Calculated properties

Compound	Symmetry	System	Theory	Remark	Result
SrCuSbTe3	P21/m	holes	r2SCAN + spin-orbit coupling	The undoped crystal's own electrons and holes change the coefficient by 10 μV/K or more up to 10¹⁹ per cm³ at 600 K and up to 10²⁰ at 900 K, and the second set's often at heavier doping and lower temperature too. Those values, of which some even have their sign reversed, hang on the gap, and on giving electrons and holes the same relaxation time. r2SCAN usually makes a gap too narrow. HSE06 gives these bands a gap of 0.89 eV	Seebeck coefficient at 900 K (doping 1e+18 per cm³) -77 μV/K; Seebeck coefficient at 900 K (doping 1e+19 per cm³) 71 μV/K; Seebeck coefficient at 900 K (doping 1e+20 per cm³) 240 μV/K; Seebeck coefficient at 900 K (doping 1e+21 per cm³) 45 μV/K
ordered Cd₀.₅Zn₀.₅SnAs₂	I4̄	conduction electrons	HSE06 + spin-orbit coupling	-	Seebeck coefficient at 900 K (doping 1e+18 per cm³) -212 μV/K; Seebeck coefficient at 900 K (doping 1e+19 per cm³) -112 μV/K
BaVO₆P	P2₁/c	conduction electrons	HSE06 + spin-orbit coupling	The electrons are so heavy that they may hop rather than move in bands, which the calculation assumes	Seebeck coefficient at 900 K (doping 1e+18 per cm³) -781 μV/K; Seebeck coefficient at 900 K (doping 1e+19 per cm³) -582 μV/K; Seebeck coefficient at 900 K (doping 1e+20 per cm³) -383 μV/K; Seebeck coefficient at 900 K (doping 1e+21 per cm³) -180 μV/K
TlBS₂	R3̄m	conduction electrons	r2SCAN + spin-orbit coupling	-	Seebeck coefficient at 900 K (doping 1e+18 per cm³) -678 μV/K; Seebeck coefficient at 900 K (doping 1e+19 per cm³) -479 μV/K; Seebeck coefficient at 900 K (doping 1e+20 per cm³) -280 μV/K; Seebeck coefficient at 900 K (doping 1e+21 per cm³) -81 μV/K
ordered CdTe₀.₇₅Se₀.₂₅	P4̄3m	conduction electrons	HSE06 + spin-orbit coupling	-	Seebeck coefficient at 900 K (doping 1e+18 per cm³) -353 μV/K; Seebeck coefficient at 900 K (doping 1e+19 per cm³) -172 μV/K
CuSi₂P₃	Cc	conduction electrons	r2SCAN + spin-orbit coupling	The undoped crystal's own electrons and holes change the coefficient by 10 μV/K or more up to 10¹⁸ per cm³ at 600 K and up to 10¹⁹ at 900 K, and the second set's often at heavier doping and lower temperature too. Those values hang on the gap, and on giving electrons and holes the same relaxation time. r2SCAN usually makes a gap too narrow. HSE06 gives these bands a gap of 0.98 eV	Seebeck coefficient at 900 K (doping 1e+18 per cm³) -124 μV/K; Seebeck coefficient at 900 K (doping 1e+19 per cm³) -298 μV/K; Seebeck coefficient at 900 K (doping 1e+20 per cm³) -259 μV/K; Seebeck coefficient at 900 K (doping 1e+21 per cm³) -108 μV/K
alpha-V₂Zn₃O₈	-	free holes	r2SCAN + spin-orbit coupling	-	Seebeck coefficient at 900 K (doping 1e+18 per cm³) 789 μV/K; Seebeck coefficient at 900 K (doping 1e+19 per cm³) 591 μV/K; Seebeck coefficient at 900 K (doping 1e+20 per cm³) 394 μV/K; Seebeck coefficient at 900 K (doping 1e+21 per cm³) 208 μV/K
ordered Ba₁.₅Sr₀.₅SiO₄	P3̄m1	conduction electrons	r2SCAN + spin-orbit coupling	-	Seebeck coefficient at 900 K (doping 1e+18 per cm³) -743 μV/K; Seebeck coefficient at 900 K (doping 1e+19 per cm³) -544 μV/K; Seebeck coefficient at 900 K (doping 1e+20 per cm³) -348 μV/K; Seebeck coefficient at 900 K (doping 1e+21 per cm³) -160 μV/K
Ca₃SeO₆	R3̄	free holes	r2SCAN + spin-orbit coupling	-	Seebeck coefficient at 900 K (doping 1e+18 per cm³) 857 μV/K; Seebeck coefficient at 900 K (doping 1e+19 per cm³) 659 μV/K; Seebeck coefficient at 900 K (doping 1e+20 per cm³) 460 μV/K; Seebeck coefficient at 900 K (doping 1e+21 per cm³) 263 μV/K
Sr₂Ge₃O₈	C2/m	free holes	r2SCAN + spin-orbit coupling	-	Seebeck coefficient at 900 K (doping 1e+18 per cm³) 840 μV/K; Seebeck coefficient at 900 K (doping 1e+19 per cm³) 641 μV/K; Seebeck coefficient at 900 K (doping 1e+20 per cm³) 443 μV/K; Seebeck coefficient at 900 K (doping 1e+21 per cm³) 243 μV/K
MgSr₂H₆	P3̄m1	free holes	r2SCAN + spin-orbit coupling	-	Seebeck coefficient at 900 K (doping 1e+18 per cm³) 730 μV/K; Seebeck coefficient at 900 K (doping 1e+19 per cm³) 532 μV/K; Seebeck coefficient at 900 K (doping 1e+20 per cm³) 335 μV/K; Seebeck coefficient at 900 K (doping 1e+21 per cm³) 147 μV/K
PtS2	R-3m	holes	r2SCAN + spin-orbit coupling	The undoped crystal's own electrons and holes change the coefficient by 10 μV/K or more up to 10¹⁸ per cm³ at 900 K, and the second set's often at heavier doping and lower temperature too. Those values hang on the gap, and on giving electrons and holes the same relaxation time. r2SCAN usually makes a gap too narrow. HSE06 gives these bands a gap of 1.77 eV	Seebeck coefficient at 900 K (doping 1e+18 per cm³) 405 μV/K; Seebeck coefficient at 900 K (doping 1e+19 per cm³) 611 μV/K; Seebeck coefficient at 900 K (doping 1e+20 per cm³) 419 μV/K; Seebeck coefficient at 900 K (doping 1e+21 per cm³) 220 μV/K
K2Zn(NH2)4	P-1	holes	r2SCAN + spin-orbit coupling	-	Seebeck coefficient at 900 K (doping 1e+18 per cm³) 761 μV/K; Seebeck coefficient at 900 K (doping 1e+19 per cm³) 563 μV/K; Seebeck coefficient at 900 K (doping 1e+20 per cm³) 365 μV/K; Seebeck coefficient at 900 K (doping 1e+21 per cm³) 170 μV/K
Ta₂Sr₄O₉	P6₃/m	free holes	HSE06 + spin-orbit coupling	The holes are so heavy that they may hop rather than move in bands, which the calculation assumes	Seebeck coefficient at 900 K (doping 1e+18 per cm³) 836 μV/K; Seebeck coefficient at 900 K (doping 1e+19 per cm³) 638 μV/K; Seebeck coefficient at 900 K (doping 1e+20 per cm³) 439 μV/K; Seebeck coefficient at 900 K (doping 1e+21 per cm³) 241 μV/K
In₂Ag₂SiS₆	Cc	conduction electrons	r2SCAN + spin-orbit coupling	-	Seebeck coefficient at 900 K (doping 1e+18 per cm³) -463 μV/K; Seebeck coefficient at 900 K (doping 1e+19 per cm³) -270 μV/K; Seebeck coefficient at 900 K (doping 1e+20 per cm³) -109 μV/K
ordered Mg₀.₇₅Zn₀.₂₅O	Pm3̄m	free holes	HSE06 + spin-orbit coupling	-	Seebeck coefficient at 900 K (doping 1e+18 per cm³) 776 μV/K; Seebeck coefficient at 900 K (doping 1e+19 per cm³) 578 μV/K; Seebeck coefficient at 900 K (doping 1e+20 per cm³) 380 μV/K; Seebeck coefficient at 900 K (doping 1e+21 per cm³) 182 μV/K
CsAlN₄H₈	P4/n	free holes	r2SCAN + spin-orbit coupling	The holes are so heavy that they may hop rather than move in bands, which the calculation assumes	Seebeck coefficient at 900 K (doping 1e+18 per cm³) 821 μV/K; Seebeck coefficient at 900 K (doping 1e+19 per cm³) 623 μV/K; Seebeck coefficient at 900 K (doping 1e+20 per cm³) 424 μV/K; Seebeck coefficient at 900 K (doping 1e+21 per cm³) 221 μV/K
Zr2TiNi3PdAs4	Pm	electrons	HSE06 + spin-orbit coupling	-	Seebeck coefficient at 900 K (doping 1e+18 per cm³) -13 μV/K; Seebeck coefficient at 900 K (doping 1e+19 per cm³) -13 μV/K; Seebeck coefficient at 900 K (doping 1e+20 per cm³) -20 μV/K; Seebeck coefficient at 900 K (doping 1e+21 per cm³) -63 μV/K
In₄Bi₂S₉	P2₁/m	conduction electrons	r2SCAN + spin-orbit coupling	-	Seebeck coefficient at 900 K (doping 1e+18 per cm³) -654 μV/K; Seebeck coefficient at 900 K (doping 1e+19 per cm³) -456 μV/K; Seebeck coefficient at 900 K (doping 1e+20 per cm³) -258 μV/K; Seebeck coefficient at 900 K (doping 1e+21 per cm³) -70 μV/K
ScY₃O₆	Ia3̄	conduction electrons	HSE06 + spin-orbit coupling	-	Seebeck coefficient at 900 K (doping 1e+18 per cm³) -582 μV/K; Seebeck coefficient at 900 K (doping 1e+19 per cm³) -385 μV/K; Seebeck coefficient at 900 K (doping 1e+20 per cm³) -197 μV/K; Seebeck coefficient at 900 K (doping 1e+21 per cm³) -56 μV/K
PtAg₂F₆	R3̄	conduction electrons	HSE06 + spin-orbit coupling	-	Seebeck coefficient at 900 K (doping 1e+18 per cm³) -844 μV/K; Seebeck coefficient at 900 K (doping 1e+19 per cm³) -646 μV/K; Seebeck coefficient at 900 K (doping 1e+20 per cm³) -447 μV/K; Seebeck coefficient at 900 K (doping 1e+21 per cm³) -247 μV/K
NaErPO₄F	C2/m	free holes	HSE	The holes are so heavy that they may hop rather than move in bands, which the calculation assumes	Seebeck coefficient at 900 K (doping 1e+18 per cm³) 893 μV/K; Seebeck coefficient at 900 K (doping 1e+19 per cm³) 695 μV/K; Seebeck coefficient at 900 K (doping 1e+20 per cm³) 497 μV/K; Seebeck coefficient at 900 K (doping 1e+21 per cm³) 298 μV/K
SnTiO₃	P2₁/m	free holes	r2SCAN + spin-orbit coupling	-	Seebeck coefficient at 900 K (doping 1e+18 per cm³) 714 μV/K; Seebeck coefficient at 900 K (doping 1e+19 per cm³) 516 μV/K; Seebeck coefficient at 900 K (doping 1e+20 per cm³) 319 μV/K; Seebeck coefficient at 900 K (doping 1e+21 per cm³) 140 μV/K
ordered Ba₃As₀.₅P₁.₅	R3	free holes	r2SCAN + spin-orbit coupling	The undoped crystal's own electrons and holes change the coefficient by 10 μV/K or more up to 10¹⁸ per cm³ at 900 K, and the second set's often at heavier doping and lower temperature too. Those values hang on the gap, and on giving electrons and holes the same relaxation time. r2SCAN usually makes a gap too narrow. HSE06 gives these bands a gap of 1.43 eV	Seebeck coefficient at 900 K (doping 1e+18 per cm³) 449 μV/K; Seebeck coefficient at 900 K (doping 1e+19 per cm³) 610 μV/K; Seebeck coefficient at 900 K (doping 1e+20 per cm³) 416 μV/K; Seebeck coefficient at 900 K (doping 1e+21 per cm³) 220 μV/K
hexagonal BiPO4	P3121	holes	r2SCAN + spin-orbit coupling	-	Seebeck coefficient at 900 K (doping 1e+18 per cm³) 835 μV/K; Seebeck coefficient at 900 K (doping 1e+19 per cm³) 636 μV/K; Seebeck coefficient at 900 K (doping 1e+20 per cm³) 438 μV/K; Seebeck coefficient at 900 K (doping 1e+21 per cm³) 242 μV/K
GaAs	P4₂/mnm	conduction electrons	r2SCAN + spin-orbit coupling	The undoped crystal's own electrons and holes change the coefficient by 10 μV/K or more up to 10¹⁸ per cm³ at 900 K, and the second set's often at heavier doping and lower temperature too. Those values hang on the gap, and on giving electrons and holes the same relaxation time. r2SCAN usually makes a gap too narrow. HSE06 gives these bands a gap of 1.24 eV	Seebeck coefficient at 900 K (doping 1e+18 per cm³) -528 μV/K; Seebeck coefficient at 900 K (doping 1e+19 per cm³) -346 μV/K; Seebeck coefficient at 900 K (doping 1e+20 per cm³) -179 μV/K; Seebeck coefficient at 900 K (doping 1e+21 per cm³) -100 μV/K
orthorhombic Sr₂Ge	-	free holes	r2SCAN + spin-orbit coupling	The undoped crystal's own electrons and holes change the coefficient by 10 μV/K or more up to 10¹⁸ per cm³ at 600 K and up to 10¹⁹ at 900 K, and the second set's often at heavier doping and lower temperature too. Those values, of which some even have their sign reversed, hang on the gap, and on giving electrons and holes the same relaxation time. r2SCAN usually makes a gap too narrow	Seebeck coefficient at 900 K (doping 1e+18 per cm³) -179 μV/K; Seebeck coefficient at 900 K (doping 1e+19 per cm³) 376 μV/K; Seebeck coefficient at 900 K (doping 1e+20 per cm³) 320 μV/K; Seebeck coefficient at 900 K (doping 1e+21 per cm³) 145 μV/K
Al₂ZnSe₂S₂	C2	conduction electrons	HSE06 + spin-orbit coupling	-	Seebeck coefficient at 900 K (doping 1e+18 per cm³) -528 μV/K; Seebeck coefficient at 900 K (doping 1e+19 per cm³) -335 μV/K; Seebeck coefficient at 900 K (doping 1e+20 per cm³) -184 μV/K
HfLa₂O₅	Pnma	conduction electrons	r2SCAN + spin-orbit coupling	-	Seebeck coefficient at 900 K (doping 1e+18 per cm³) -673 μV/K; Seebeck coefficient at 900 K (doping 1e+19 per cm³) -476 μV/K; Seebeck coefficient at 900 K (doping 1e+20 per cm³) -287 μV/K; Seebeck coefficient at 900 K (doping 1e+21 per cm³) -135 μV/K
Ag₃AsO₄	P4̄3n	free holes	HSE06 + spin-orbit coupling	-	Seebeck coefficient at 900 K (doping 1e+18 per cm³) 730 μV/K; Seebeck coefficient at 900 K (doping 1e+19 per cm³) 592 μV/K; Seebeck coefficient at 900 K (doping 1e+20 per cm³) 394 μV/K; Seebeck coefficient at 900 K (doping 1e+21 per cm³) 199 μV/K
CsIO₃	R3m	free holes	HSE06 + spin-orbit coupling	-	Seebeck coefficient at 900 K (doping 1e+18 per cm³) 654 μV/K; Seebeck coefficient at 900 K (doping 1e+19 per cm³) 457 μV/K; Seebeck coefficient at 900 K (doping 1e+20 per cm³) 264 μV/K; Seebeck coefficient at 900 K (doping 1e+21 per cm³) 111 μV/K
NaCa₄B₃O₉	Ama2	conduction electrons	r2SCAN + spin-orbit coupling	-	Seebeck coefficient at 900 K (doping 1e+18 per cm³) -567 μV/K; Seebeck coefficient at 900 K (doping 1e+19 per cm³) -370 μV/K; Seebeck coefficient at 900 K (doping 1e+20 per cm³) -183 μV/K